Simulation summary

[HSE06] Zn3Ni36FeO40 in P-1, No. 2: unit cell volume = 733.6 Å³, number of formula units Z = 1
[PBEsol] AlIn5SbAs5 in Pm: unit cell volume = 339.4 Å³, number of formula units Z = 1
[r²SCAN+rVV10] CdSb2Se4 in R-3m, No. 166: unit cell volume (hexagonal axes, Z = 3) = 545.8 Å³
[r²SCAN+rVV10] Na3NpO4(OH)2·6H2O in C2/c: unit cell volume (120 atoms) = 1090 Å³, volume per atom = 9.080 Å³
[r²SCANh] 3R-AgScO2: unit cell volume (hexagonal axes, Z = 3) = 164.9 Å³
[r2SCAN] MnCo8Ir3B4 in Pm, No. 6: unit cell volume = 162.6 Å³, number of atoms in the cell = 16, volume per atom = 10.16 Å³
[r²SCAN+rVV10] ZnAs2 in I4_122, No. 98: unit cell volume (12 atoms) = 253.0 Å³, volume per atom = 21.08 Å³
[GFN1-xTB (tight binding)] CoNi3Si8 in Pmmm, No. 47: unit cell volume = 174.4 Å³, number of atoms in the cell = 12
[PBE] ordered ZnS0.5Te0.5 in P3m1, No. 156: unit cell volume = 99.81 Å³, number of atoms in the cell = 4
[PET-OMat-S (machine-learned potential)] AuGa in P6_3/mmc, No. 194: unit cell volume (4 atoms) = 77.92 Å³
[HSE06] BaHfN2 in P4/nmm, No. 129: unit cell volume (8 atoms) = 143.0 Å³
[PBE] ZrSnO4 in Cmmm, No. 65: unit cell volume = 154.8 Å³, number of formula units Z = 2
[r2SCAN] NiMoAs2 in P6_3/mmc, No. 194: unit cell volume = 121.4 Å³, number of atoms in the cell = 8
[r²SCAN+rVV10+SOC] BaSrSbI in R3m, No. 160: unit cell volume (hexagonal axes, 12 atoms) = 506.2 Å³
[optB86b-vdW] cerussite (PbCO3) in Pnma, No. 62: unit cell volume = 269.8 Å³, number of formula units Z = 4
[PBEsol] In3GaSb2As2 in P-4m2, No. 115: unit cell volume (16 atoms) = 477.8 Å³